trigonal potassium tellurite (K$_{2}$TeO$_{3}$) [P-3, no. 147] / r2SCAN shifted to the HSE06 gap / onset of direct absorption at 1 per μm 4.98 eV / calculated onset above band gap 0.22 eV / onset of direct absorption at 10 per μm 5.15 eV / direct absorption at 589 nm 0.00 per μm / efficiency of an ideal solar cell 0.5 μm thick by direct absorption 0.0 %